Calculated properties

We ran DFT (LDA) on the (001) surface plane of fcc cobalt (19.3 Å film) (remark: doubtful: it includes the strain energy of another functional's geometry) and found that its surface formation energy is 3.20 J/m². In the lab, Co (Fm-3m) shows a mean surface energy of 1.95 J/m² (solid at melting point).
When Eu2YO4Br (R-3m) is calculated with a learned potential, on slabs that it relaxed and DFT didn't, the mean surface energy γ of the equilibrium morphology (slabs relaxed by ML force field, not by DFT) is 0.69 J/m², the relative area of the predominant {hkl} family on the equilibrium crystal shape (ECS), from MLIP-optimized slabs without DFT reoptimization is 52 %, the flatness of the Wulff construction from slabs optimized with a machine-learned interatomic potential and not with DFT is 1.41, the elongation of the Wulff polyhedron based on surface slabs relaxed by a machine-learned force field instead of DFT is 1 and the sphericity Ψ of the Wulff construction from slabs optimized with a machine-learned interatomic potential and not with DFT is 0.88.
We ran revPBE on rhombohedral GaBAs<sub>2</sub> (#160) and found that its atomic volume is 19.1 Å³ per atom.
When PtAg (P4/mmm) (on the lattice of PtZn) is calculated with DFT-PBEsol, the average nearest-neighbor distance is 2.652 Å and the ⟨d⟩ from the Ag site to its 12 NNs is 2.713 Å.